DFT (LDA) gives cubic cerium(IV) oxide ((001) in-plane biaxial strain of +2.25%) (remark: doubtful) an electron effective mass of 3.46 m0.
DFT-PBE gives InAl2P2As (space group No. 119) (remark: doubtful) an electron effective mass of 0.37 m0.